PET-MAD-S 1.6 (machine-learned potential) run on TaCoAl10 in R-3, rhombohedral finished: unit cell volume (hexagonal axes) = 540.1 Å³, number of atoms in the cell = 36, volume per atom = 15.00 Å³
GGA-PBEsol run on Ac2SeSBr2 in P-4m2, tetragonal finished: unit cell volume = 191.1 Å³, number of atoms in the cell = 6
r²SCAN run on CdZr3N2 in P63/mmc, hexagonal finished: unit cell volume (Z = 2) = 189.1 Å³
r²SCAN run on Sc2NS in R-3m finished: unit cell volume (hexagonal axes, 12 atoms) = 171.8 Å³
r²SCAN+rVV10 run on LaMnO3 (lanthanum manganite) in Pnma, orthorhombic finished: unit cell volume (Z = 4) = 237.8 Å³, volume per atom = 11.89 Å³
SCAN run on MgSc2Ru in P4/mmm, tetragonal finished: unit cell volume (Z = 1) = 80.35 Å³
GGA-PBEsol run on Li3N in Pm-3m finished: unit cell volume (4 atoms) = 57.34 Å³
r²SCAN+rVV10 run on TcClF3 in Imm2, orthorhombic finished: unit cell volume = 306.2 Å³, number of atoms in the cell = 20
DFT-LDA run on Ga2Te3 (gallium(III) telluride) in C2/m, monoclinic finished: unit cell volume = 581.7 Å³, number of formula units Z = 4
PBE+U run on Ni3PF12 in Im-3m, cubic finished: unit cell volume (Z = 2) = 443.8 Å³
r²SCAN+D3(BJ) run on c-boron phosphide finished: unit cell volume (8 atoms) = 92.37 Å³
HSE run on Na2MnSnI6 in R3, rhombohedral finished: unit cell volume (hexagonal axes, 30 atoms) = 1134 Å³